Computed values

Within r2SCAN, Li3PaTi4O12 in Im-3 is found to have a splitting of the top two valence bands of 0.00 eV.